First-principles data

1. K₂ZnI₄ [P2₁, no. 4]: G₀W₀@r²SCAN (with r²SCAN's spin-orbit coupling added) theoretical spin-orbit-corrected G0W0 minimum direct gap 5.25 eV, theoretical G0W0+SOC direct–fundamental gap difference 0.00 eV
2. YAl₃Te₆ [P3̄1c, no. 163]: G₀W₀@r²SCAN (with r²SCAN's spin-orbit coupling added) theoretical spin-orbit-corrected G0W0 minimum direct gap 2.84 eV, theoretical G0W0+SOC direct–fundamental gap difference 0.00 eV
3. ZnSc2Se4 [Fd-3m]: G₀W₀@r²SCAN (with r²SCAN's spin-orbit coupling added) theoretical spin-orbit-corrected G0W0 minimum direct gap 1.40 eV, theoretical G0W0+SOC direct–fundamental gap difference 0.00 eV
4. Ba₃Sc₄O₉ [R3̄, no. 148]: G₀W₀@r²SCAN (with r²SCAN's spin-orbit coupling added) theoretical spin-orbit-corrected G0W0 minimum direct gap 5.98 eV, theoretical G0W0+SOC direct–fundamental gap difference 0.23 eV